First-principles data

1. Sr3Sc2Li2O5Se2 (space group I4/mmm): r2SCAN cell volume V (28 atoms) 460.3 Å³
2. Zn2SnO4 (space group Imma): N12 cell volume V (Z = 8) 648.3 Å³